Simulation summary

* Ca₂HfTiAs₄ in No. 10: r2SCAN meta-GGA Bader volume averaged over Ca sites 13.6 Å^3, Bader volume averaged over Hf sites 14.1 Å^3, Bader volume averaged over Ti sites 10.9 Å^3, Bader volume averaged over As sites 31.0 Å^3
* ordered Mg₀.₅Cd₀.₅O in No. 8, at T = 600 K: r2SCAN meta-GGA median heat-carrier speed in the most thermally conductive direction 2.5 km/s, median phonon scattering time for heat-carrying modes in the direction of best heat conduction 4.9 ps
* ZrSn2Se6 in P-3m1: rVV10 E_f -0.64 eV/atom
* Cu₂TiP₂ in No. 164: DFT-LDA density of electronic states g(E) within roughly 0.2 eV on either side of the Fermi level 0.199 states/eV per atom
* MoO(OH) in No. 160: r2SCAN+U atomic volume 10.5 Å³/atom
* MgNiSnO4 in Imma, at 600 K: r2SCAN+U frequency at 50% cumulative lattice thermal conductivity for 100 nm grains 92 cm⁻¹, frequency at 90% cumulative lattice thermal conductivity for 100 nm grains 259 cm⁻¹
* CdGeP2 in Pna21: TASK calculated direct–fundamental bandgap difference (TASK) 0.10 eV
* ZnNbF₆ in No. 149, under biaxial strain of +2.4% in the (0001) plane, other dimensions fixed: r2SCAN meta-GGA lowest q = 0 optical phonon frequency ν_opt (minus sign if imaginary) 78.05 cm⁻¹
* Ti₄Ni₂O in No. 227: BEEF-vdW c33 265 GPa, c44 71.0 GPa, c66 71.0 GPa
* NaGa₄I₅ in No. 87: r2SCAN+rVV10 hole effective mass in the ab plane 0.65 mₑ, hole effective mass along c 0.31 mₑ
* RbPbAs in P3m1: r2SCAN+rVV10 E_f -0.44 eV/atom
* LaAu₂GaSi in No. 129, (100) face, film thickness 10.8 Å: DFT (PBEsol) specific surface energy 1.26 J/m²
* ScMoMn₄ in No. 216: r2SCAN meta-GGA smallest manganese–manganese separation d_min 2.51 angstrom, first-neighbor distance r(Mo–Mn) 2.95 angstrom, first-neighbor distance r(Sc–Mn) 2.95 angstrom
* Tl₂MoBr₄Cl₂ in No. 12: r2SCAN+U+rVV10 V_zz(Cl) 9.73 ×10²¹ V/m², EFG asymmetry parameter η at the Cl site 0.57, magnitude of the Cl quadrupole coupling constant 19.2 MHz, highest zero-field quadrupole resonance frequency of the Cl nuclei 10.1 MHz
* RbTiPo₂ in No. 15: r2SCAN+rVV10 Bader volume averaged over Rb sites 31.7 Å^3, Bader volume averaged over Ti sites 14.7 Å^3, Bader volume averaged over Po sites 57.0 Å^3
* ZrTi6N7 in R-3: r2SCAN meta-GGA volumetric mass density 5.71 g/cm3, energy relative to the most stable decomposition products 31 meV/atom, cohesive energy (E_coh) 6.72 eV/atom, total density of states (TDOS) at E_F 0.34 per eV per atom
* ZrTiSe4 in P2/m: r2SCAN + SOC (remark: The undoped crystal's own electrons and holes change the coefficient by 10 μV/K or more up to 10¹⁹ per cm³ at 300 K, up to 10²⁰ at 600 K and up to 10²⁰ at 900 K, and the second set's often at heavier doping and lower temperature too. Those values hang on the overlap, and on giving electrons and holes the same relaxation time. r2SCAN can close a real gap. HSE06 gives these bands a gap of 0.23 eV) largest principal value of the undoped σ/τ tensor at 300 K 6.3 ×10¹⁸ per Ω m s, largest principal value of the undoped σ/τ tensor at 600 K 13 ×10¹⁸ per Ω m s, largest principal value of the undoped σ/τ tensor at 900 K 21 ×10¹⁸ per Ω m s, σ_2/τ (undoped, 300 K) 6.1 ×10¹⁸ per Ω m s, σ_2/τ (undoped, 600 K) 12 ×10¹⁸ per Ω m s, σ_2/τ (undoped, 900 K) 20 ×10¹⁸ per Ω m s
* ordered Ga₀.₈Al₀.₂Sb in No. 44: B3PW91 calculated E_g^dir 1.113 eV [observed: Ga0.8Al0.2Sb (alloy, F-43m): band gap 0.94 eV (300 K, cast ingot, p-type 8.6e17 to 2.8e18 cm-3, optical)]
* NaAg₂AlCl₆ in No. 146, under biaxial strain of +2.4% in the (10-10) plane, other dimensions fixed: DFT (PBEsol) calculated E_g^dir 2.390 eV
* BaMg2Ge2 in I4/mmm, electrons: r2SCAN + SOC (remark: The undoped crystal's own electrons and holes change the coefficient by 10 μV/K or more up to 10²¹ per cm³ at 300 K, up to 10²¹ at 600 K and up to 10²¹ at 900 K, and the second set's often at heavier doping and lower temperature too. Those values hang on the overlap, and on giving electrons and holes the same relaxation time. r2SCAN can close a real gap. HSE06 gives these bands no gap) Seebeck coefficient (1e+18 cm⁻³ doping, 600 K) -13 μV/K, Seebeck coefficient (1e+19 cm⁻³ doping, 600 K) -14 μV/K, Seebeck coefficient (1e+20 cm⁻³ doping, 600 K) -19 μV/K, Seebeck coefficient (1e+21 cm⁻³ doping, 600 K) -59 μV/K
* Ca₂RuIr₃Ge₄ in No. 115: r2SCAN meta-GGA absorptive part of the interband relative permittivity at 3 eV 9.5, absorptive part of the interband relative permittivity at 5 eV 5.9
* La₂SbO in No. 129: r2SCAN meta-GGA intraband plasma energy at the r2SCAN level 3.24 eV, ρ(300 K) for 8 nm × 8 nm wire from r2SCAN 43.8 uOhm cm, Ziman resistivity ρ_e-ph at T = 77 K (r²SCAN) 8.16 uOhm cm, τ_Drude (300 K, r2SCAN) 10.1 fs, temperature coefficient of resistivity (TCR) due to electron-phonon scattering at 300 K, calculated with r2SCAN 0.363 % per K, maximum-to-minimum directional resistivity ratio from the r²SCAN functional 7.97
* MnPdSi in No. 189: r2SCAN meta-GGA calculated E_gap 0.00 eV
* VFe₂Pd₈ in No. 12: r2SCAN meta-GGA on-site magnetic moment m_V -1.98 μB, on-site magnetic moment m_Fe 3.45 μB
* V₆IrSn in No. 200, 119Sn Mössbauer effect: r2SCAN meta-GGA tin isomer shift referenced to SnO₂ or CaSnO₃ 1.49 mm/s, ΔE_Q(Sn) 0.00 mm/s
* CaMg₆Al in No. 38: r2SCAN meta-GGA ρ × λ (worst axis) 15.0 ×10⁻¹⁶ Ω m²
* MoS₂/ZrSe₂ vdW heterojunction: HSE06 with r2SCAN's spin-orbit shift calculated energy gap of ZrSe₂ 1.075 eV, calculated energy gap of MoS₂ 2.074 eV
* TlICl₂ in No. 194: r2SCAN+rVV10 ΔE_hull 121 meV/atom, cohesive energy (E_coh) 2.28 eV/atom, volumetric mass density 3.99 g/cm3, E_form (SOC) -0.630 eV/atom
* CsSr₂Br₅ in No. 71: r2SCAN+rVV10 shear modulus 10.9 GPa, modulus of elasticity in tension 28.1 GPa, Poisson ratio 0.29, volumetric mass density 4.14 g/cm3, incompressibility K 21.6 GPa, universal elastic anisotropy index 0.45
* Ra2Ti6O11N2 in Cm: r2SCAN meta-GGA E_f -3.06 eV/atom
* SrRu₂Sn₃ in No. 63: r2SCAN meta-GGA ρ × λ (worst axis) 23.1 ×10⁻¹⁶ Ω m²
* V₂MnSi₆ in No. 21: r2SCAN meta-GGA E_f -0.37 eV/atom